LiLa4AgO8 (Cmmm) by DFT (r2SCAN) → optical dielectric constant calculated with r2SCAN 4.73
Sr2AlVO6 (Fm-3m) by DFT (r2SCAN) → optical dielectric constant calculated with r2SCAN 5.55
(H3O)2NaAl3F12 (R-3m) by DFT (r2SCAN) → optical dielectric constant calculated with r2SCAN 1.81
Pb2ThO4 (I4/mmm) by DFT (r2SCAN) → optical dielectric constant calculated with r2SCAN 5.51
Zr2N2Se (P63/mmc) by DFT (r2SCAN) → optical dielectric constant calculated with r2SCAN 9.34
RhPS (P2_13) by DFT (r2SCAN) → optical dielectric constant calculated with r2SCAN 15.49
Cs2GaBiH2 (Imm2) by DFT (r2SCAN) → optical dielectric constant calculated with r2SCAN 6.36
GeMo2Si3N8 (P3m1) by DFT (r2SCAN) → optical dielectric constant calculated with r2SCAN 7.23